DFT results

HgZnSeTe (space group Pmm2) was studied in LDA, where its volume of the unit cell (4 atoms) equals 108.6 Å³.
L12 PtCu3 was studied in MEAM (force field), where its volume of the unit cell equals 50.87 Å³, its number of atoms in the cell equals 4 and its volume per atom equals 12.72 Å³.
Hf4ZnTl2C2 (space group R3m) was studied in r²SCAN, where its volume of the unit cell (hexagonal axes, Z = 3) equals 486.3 Å³ and its volume per atom equals 18.01 Å³.
C8H12I2N4Se2 (space group P-1) was studied in r2SCAN+rVV10, where its volume of the unit cell equals 740.9 Å³ and its number of formula units Z equals 2.
Within EAM (force field), PtAuAg2 (space group Pmm2) is found to have a volume of the unit cell of 64.72 Å³, a number of formula units Z of 1 and a volume per atom of 16.18 Å³.
Mo3WO12 (space group Cm) was studied in rev-vdW-DF2, where its volume of the unit cell equals 407.9 Å³ and its number of formula units Z equals 2.
Within PET-MAD-S 1.6 (machine-learned potential), CaMgPd6 (space group P4/mmm) is found to have a volume of the unit cell of 129.0 Å³, a number of formula units Z of 1 and a volume per atom of 16.13 Å³.
KS (space group P-62m) was studied in PET-OMat-S (machine-learned potential), where its volume of the unit cell (12 atoms) equals 377.7 Å³.
Within r²SCAN, AcSb (space group Fm-3m) is found to have a volume of the unit cell of 315.2 Å³ and a number of atoms in the cell of 8.
Within GGA-PBEsol, SrCO3 (space group P21/m) is found to have a volume of the unit cell of 131.5 Å³ and a number of formula units Z of 2.
In3Ga4P6As (space group Cm) was studied in r²SCAN, where its volume of the unit cell equals 639.5 Å³ and its number of formula units Z equals 2.
Within SevenNet-l3i5 (machine-learned potential), SrCaPtAl (space group R3m) is found to have a volume of the unit cell (hexagonal axes) of 387.4 Å³, a number of atoms in the cell of 12 and a volume per atom of 32.28 Å³.
Within r²SCAN, Ca3MgPt8 (space group R3m) is found to have a volume of the unit cell (hexagonal axes) of 658.4 Å³ and a number of atoms in the cell of 36.
Within optPBE-vdW, CrTiAs2 (space group P-3m1) is found to have a volume of the unit cell of 68.98 Å³, a number of atoms in the cell of 4 and a volume per atom of 17.24 Å³.
Within r2SCAN+SOC, BaCaLi2Zn2 (space group P-3m1) is found to have a volume of the unit cell (6 atoms) of 164.9 Å³.
PrZn2 (space group Imma) was studied in r²SCAN, where its volume of the unit cell (12 atoms) equals 258.1 Å³.
Within GGA-PBEsol, YAuIn (space group P-62m) is found to have a volume of the unit cell (9 atoms) of 199.7 Å³ and a volume per atom of 22.19 Å³.
Within MEAM (force field), Fe2Co2Ni (space group R3m) is found to have a volume of the unit cell (hexagonal axes, 15 atoms) of 170.1 Å³.
MoBr3 (space group Pmmn) was studied in LAK, where its volume of the unit cell (Z = 4) equals 493.6 Å³.
Rb3Cu5Se5 (space group P4/nmm) was studied in r2SCAN+rVV10, where its volume of the unit cell equals 584.5 Å³ and its number of atoms in the cell equals 26.
NaLiBr2 (space group P4/mmm) was studied in r²SCAN, where its volume of the unit cell equals 95.37 Å³ and its number of formula units Z equals 1.
Within HSE, CdZr2O5 (space group Cmcm) is found to have a volume of the unit cell (Z = 4) of 464.6 Å³.
Within PET-MAD-S 1.6+D3(BJ) (machine-learned potential), Na8Ti3SnO12 (space group C2) is found to have a volume of the unit cell of 525.2 Å³ and a number of formula units Z of 2.
Within MACE-MPA-0 (machine-learned potential), CoNiGeSi3 (space group R3m) is found to have a volume of the unit cell (hexagonal axes, 18 atoms) of 247.7 Å³.